PBEsol predicts that PbZnTe₂ (space group P-4m2) (remark: without LO-TO splitting) has a top zone-centre optical mode of 174 1/cm.

r2SCAN+SOC predicts that the Ba₅Mg₄Ga(110) surface (space group P4/mmm) (8.8 Å thick film) has a density of states within about 0.2 eV of the Fermi energy of 1.024 states/eV per atom.

r²SCAN predicts that Ba2PdZn6Ga (space group R-3m) has a CIELAB lightness L* of 80, a CIE 1976 a* coordinate of -1, a color parameter b* of -1 and a C* (CIELAB color) of 2.

r2SCAN with spin–orbit coupling predicts that α-PbO2-type MnF₂ has a magnetocrystalline anisotropy coefficient of 0.17 MJ/m³ and a magnetic anisotropy energy (MAE) of 0.041 meV per magnetic atom.

r²SCAN gives InBiO4 (space group Cmmm) (+0.75% biaxial strain in the (001) plane) a lowest zone-center optical phonon frequency (negative if imaginary) of 80.54 1/cm.

LDA predicts that K₃AuI₂ (space group I4/mmm) has a calculated minimum direct band gap of 3.035 eV.

HSE06 gives SiGe₉ (space group I-4m2) ([110] axis strained by +1.6%, remaining dimensions unchanged) a calculated E_g of 0.78 eV.

r²SCAN predicts that the hydrogen-antimony pair (Hᵢ–Sb_Ge) in Ge has a binding energy E_b (positive = bound) for (Sb_Ge–Hᵢ) (q = 0) from Sb_Ge (q = +1) + Hᵢ (q = -1) of 0.82 eV.

r²SCAN gives double perovskite Ba₂MgWO₆ (space group Fm-3m) a wavenumber ν̃ of the most intense IR line of 285 1/cm, a maximum IR mode intensity of 5860 km/mol, a total IR intensity of 9616 km/mol and a wavenumber of the highest-lying longitudinal polar phonon of 702 1/cm.

HSEsol predicts that Ge9Sn5 (space group R3m) has a calculated E_g of 0.00 eV.

r²SCAN gives Ti₃Nb₃Ge₂Si (space group P-62m) an atomic volume of 16.2 Å³/atom.

r2SCAN+rVV10 predicts that KBaAuS₂ (space group P2/c) has an electron effective mass for density of states calculations of 0.67 mₑ, a N_c at 300 K of 1.4e+19 per cm³, an energy separation between the two lowest conduction bands of 0.47 eV, a hole effective mass m_h* of 1.4 mₑ, a hole DOS effective mass of 2.7 mₑ and an effective DOS N_v (T = 300 K) of 1.1e+20 per cm³.